Calculated properties

We ran r2SCAN+U+rVV10 on TlSr2MnCl8 in P2/m and found that its enthalpy of formation is -1.94 eV/atom. When MnCrGeO6 in P4_2nm is calculated with r2SCAN+U, the Néel point is 104 K, the MFA critical temperature Tc is 164 K, the Curie–Weiss temperature is 94 K, the spin wave (SW) bandwidth WSW is 62 meV and the max. magnon speed is 4.1 km s⁻¹. We ran r2SCAN+rVV10 on InGaSeS in P-3m1 (at 600 K) and found that its median mean free path of heat carriers is 35 nm, its median group velocity vg of the heat carriers is 1.9 km s⁻¹ and its thermal-conductivity-weighted median phonon lifetime is 16 ps. We ran r2SCAN + spin-orbit coupling on NaCa2SbCl8 in P2/m and found that its VB spin splitting is 0.00 meV, its valence-band spin-splitting strength αv is 0.00 eV Å, its CB spin splitting is 0.00 meV and its spin-splitting parameter α of the conduction band is 0.00 eV Å. When C7H9N in C2/c is calculated with r2SCAN+rVV10, the m*h,b is 1.9 m_0, the hole effective mass at 7° from the normal to the bc plane is 2.6 m_0 and the effective mass of holes at 7° to the c-axis is 41 m_0. We ran r2SCAN with the gap of HSE06, with independent particles on Sr5Ca4MgTe10 in R-3m and found that its film extinction coefficient at 248 nm is 1.58 and its film RI at 248 nm is 2.79. When PrAl2Si2 in P-3m1 is calculated with r²SCAN, the ħω_p,a is 5.3 eV and the c-axis plasma frequency is 1.9 eV. When TlOs(SO4)2 in C2/m is calculated with r²SCAN, the first-neighbor distance r(S–O) is 1.45 Å, the first-neighbor distance r(Os–O) is 2.04 Å and the first-neighbor distance r(Tl–O) is 2.98 Å. When Ni4InSe8 in F-43m is calculated with r²SCAN, the g(EF) is 0.28 per eV per atom. When As substituting for Si (As_Si) in ZrPtSi in Pnma (1 in 8) is calculated with PBEsol, the ΔE_sub is 0.66 eV. We ran r²SCAN on CaLaAuSn in F-43m and found that its average Bader volume of Ca is 14.8 Å3, its average Bader volume of La is 23.9 Å3, its average Bader volume of Au is 33.7 Å3 and its average Bader volume of Sn is 38.9 Å3. When MgLa2SiO6 in I4/m is calculated with r²SCAN, the calculated minimum direct band gap is 4.147 eV. We ran PBEsol on InAl4P4As in R3m (-2% uniaxial strain along [1-100]) and found that its lowest optical-branch frequency at the BZ center (negative for an imaginary mode) is 46.67 cm-1, its mean clamped-ion dielectric constant is 8.970 and its long-wavelength index of refraction (isotropic average) is 2.995. When Rb2CaGeI6 in Fm-3m is calculated with r2SCAN+rVV10, the mean atomic volume is 43.0 Å³/atom. When HfNiPdZn in I-4m2 is calculated with r²SCAN, the unscreened Drude ħω_p is 2.39 eV, the minimum unscreened plasma energy over polarizations is 1.84 eV, the lowest-energy plasmon is 13.73 eV, the solar absorptance of an opaque sample is 45 %, the visible transmittance T_vis at a film thickness of 10 nm is 22 % and the hyperbolic window width is 0.00 eV. When Immm Nb3B4(001) on R-3m NaErS2(0001) is calculated with r2SCAN+rVV10, the d_min (film–substrate) is 2.56 Å and the interface dipole Δ is 3.28 eV.